Simulation summary

compound	symmetry	theory	result
Cu3Au4Zn	I4/mmm	DFT (r2SCAN)	conventional cell volume 236.5 Å³; number of formula units Z 2; volume per atom 14.78 Å³
Y6SbP3Se2	No. 12	DFT (r2SCAN)	cell volume V (Z = 2) 585.1 Å³; volume per atom 24.38 Å³
CaGe3Te4	R3m	r2SCAN+rVV10	unit cell volume (hexagonal axes) 703.0 Å³; number of atoms in the cell 24; volume per atom 29.29 Å³
Co2NbB2	No. 36	DFT (PBEsol)	cell volume 189.8 Å³; number of atoms in the cell 20; volume per atom 9.490 Å³
NaLiFe2O4	P2/m	MACE-MPA-0 (machine-learned potential)	cell volume V 84.49 Å³; number of formula units Z 1
InAuSb2	P3m1	SCAN	cell volume 123.1 Å³; number of atoms in the cell 4
V2CSi	No. 166	revPBE	unit-cell volume (hexagonal axes) 141.1 Å³; number of formula units Z 3
Na6OTe2	P-3m1	DFT (r2SCAN)	unit cell volume (Z = 1) 208.1 Å³